Simulation summary

Within DFT-r2SCAN, He(i) in MgTi3C2 (space group P6_3/mmc, #194) is found to have a He–host binding energy for a single guest atom of -2.20 eV, an effective volume of one added helium atom of 4.5 Å3 and a difference in total cell magnetic moment (with minus without one interstitial He atom) of 0.00 μ_B.